Q: What does PET-OMat-S (machine-learned potential) give for monoclinic FePt$_3$Ni$_2$ in P2/m?
A: The volume of the unit cell (Z = 2) is 158.7 Å³.

Q: What does LAK give for Si3GeSn2 in P3m1?
A: The volume of the conventional unit cell is 157.8 Å³, the number of atoms in the cell is 6 and the volume per atom is 26.29 Å³.